DFT results

[DFT (r2SCAN)] Th2O(PO4)2 in Cmce, at 300 kelvin: volumetric heat capacity at constant volume = 1.74 MJ/(m³ K)